Simulation summary

At the DFT (PBE) level, hexagonal close-packed titanium shows a cell volume of 34.85 Å³ and a number of atoms in the cell of 2. At the DFT (PBEsol) level, GeSi7 (space group R-3m) shows a unit cell volume (hexagonal axes) of 520.9 Å³, a number of atoms in the cell of 24 and a volume per atom of 21.70 Å³. According to RPBE+D3, InAlO3 (space group R3c) has a cell volume V (hexagonal axes, 30 atoms) of 317.0 Å³. According to DFT-LDA, In2Ru3Ta (space group P4/mmm) has a cell volume (Z = 1) of 93.82 Å³. According to r2SCAN meta-GGA, Sc4NS (space group C2/m) has a conventional cell volume of 221.0 Å³ and a number of formula units Z of 2. At the DFT (PBEsol) level, Al2InN3 (space group Cmc21) shows a cell volume (24 atoms) of 285.1 Å³. At the DFT-LDA level, In3PtRh2Mg3 (space group P-62m) shows a cell volume of 152.4 Å³ and a number of atoms in the cell of 9. According to r2SCAN meta-GGA, ZnPd2Hf (space group I4/mmm) has a cell volume V of 126.1 Å³, a number of formula units Z of 2 and a volume per atom of 15.76 Å³. According to r2SCAN meta-GGA, CuMg11La (space group C2/m) has a unit cell volume of 592.0 Å³ and a number of formula units Z of 2. According to r²SCAN+rVV10, BaS (space group Cmcm) has a cell volume of 240.6 Å³ and a number of atoms in the cell of 8. According to r²SCAN+rVV10, Re2Mg4Te3O20 (space group P-3) has a volume of the unit cell of 352.6 Å³, a number of atoms in the cell of 29 and a volume per atom of 12.16 Å³. At the PET-OMat-S (machine-learned potential) level, hexagonal Laves phase Co3Mn2Ge shows a conventional cell volume of 150.5 Å³ and a number of formula units Z of 2. According to SevenNet-0+D3(BJ) (machine-learned potential), Hg5SeTe4 (space group Cm) has a volume of the unit cell of 682.3 Å³, a number of formula units Z of 2 and a volume per atom of 34.12 Å³. At the DFT (PBEsol) level, SrGeF6 (strontium hexafluorogermanate) (space group Fm-3m) shows a volume of the unit cell of 595.9 Å³, a number of atoms in the cell of 32 and a volume per atom of 18.62 Å³. According to HSE06 hybrid DFT, SnPb3Cd2S6 (space group P3m1) has a unit-cell volume of 288.1 Å³, a number of atoms in the cell of 12 and a volume per atom of 24.01 Å³. According to r2SCAN meta-GGA, In2Y13 (space group P-1) has a volume of the conventional unit cell (15 atoms) of 474.0 Å³. At the mBEEF level, Cs2PbCl2Br2 (space group I4/mmm) shows a conventional cell volume (Z = 2) of 594.0 Å³. At the r2SCAN meta-GGA level, Sr3Hf2SnO9 (space group P4/mmm) shows a unit cell volume of 205.7 Å³ and a number of formula units Z of 1. According to PET-OMAD-S (machine-learned potential), monoclinic V6C5 (space group C2/m) has a unit cell volume (22 atoms) of 208.4 Å³ and a volume per atom of 9.472 Å³. At the r²SCAN+U level, NiCd2TeO6 (space group P21/c) shows a unit cell volume (Z = 2) of 228.6 Å³. At the r2SCAN meta-GGA level, CrSbS3 (chromium antimony trisulfide) (space group Pnma) shows a unit cell volume (Z = 4) of 417.8 Å³. At the r2SCAN meta-GGA level, CuLaSe2 (space group P21/c) shows a unit cell volume (Z = 4) of 373.0 Å³. According to r2SCAN meta-GGA, BaPbZr2O6 (space group Pmm2) has a cell volume V of 148.0 Å³ and a number of formula units Z of 1. According to RPBE, SnO2 (space group P42/nmc) has a unit cell volume of 73.17 Å³, a number of formula units Z of 2 and a volume per atom of 12.19 Å³.